DFT results

According to r2SCAN+rVV10, Y6PdBi2 in P-62m has a μ_0M of 0.20 T and a spin polarization at the Fermi level of 24 %.
At the r2SCAN meta-GGA level, SrTc2F11 in I4/mcm shows an average QTAIM atomic volume of Sr of 17.0 Å³, an average QTAIM atomic volume of Tc of 9.9 Å³ and an average QTAIM atomic volume of F of 14.8 Å³.
At the r2SCAN+U level, a FeCrO3(10-11) slab in No. 148 (terminated by O over Fe) shows an atom-projected moment m of the Fe atoms closest to the surface of 3.57 μB and an atom-projected moment m of the Cr atoms closest to the surface of 2.12 μB.
According to HISS, a BaInTeO6(11-20) slab in No. 149 (8.2 Å thick) (remark: doubtful: it includes the strain energy of another functional's geometry) has a γ_surf of 0.9 J/m².
According to r2SCAN meta-GGA, PaIrS4 in Cccm has a r2SCAN band gap without spin-orbit coupling of 0.92 eV.
At the HISS level, ScSI in No. 59 (geometry: r2SCAN-rVV10) shows a calculated band gap E_g of 3.1 eV.
According to DFT (PBEsol), VPd3 in No. 69 (ε_biax = +2% in the (001) plane, all other strains zero) has a net spin moment of 0.0 μB/atom.
At the r2SCAN meta-GGA level, ScHf2Sb in No. 63 shows a Sc 3d partial density of states at the Fermi level per eV per Sc atom of 1.33, a Hf 5d partial density of states at the Fermi level per eV per Hf atom of 0.67, a Sb 5s partial density of states at the Fermi level per eV per Sb atom of 0.008 and a Sb 5p partial density of states at the Fermi level per eV per Sb atom of 0.075.
At the r2SCAN+rVV10 shifted to the HSE06 gap level, Tl2HgPaBr6 in P1 shows a static index of refraction (electronic only) of 1.97, an ε_∞ of 3.89, a refractive index at a wavelength of 589 nm of 2.03, a double refraction at long wavelengths of 0.071, a 589 nm birefringence of 0.082 and a V-number of 25.
At the r2SCAN meta-GGA level, a FeB-type ZrGe(001) slab (13.4 Å thick) shows a ⟨d_NN⟩ of 2.719 Å, a height difference between the highest and lowest nuclei in the film of 11.93 Å and a minimum distance between any two atoms of 2.658 Å.
According to HSE06+D3, Cs4Na3SrSbTe3 in No. 12 has a formation energy from the elements of -1.1 eV atom⁻¹.
According to HSE06 hybrid DFT, ordered PbMg0.5Zn0.5S2 in No. 47 (fixed Pb2MgZnSe4 cell) has a calculated band gap E_g of 0.0 eV.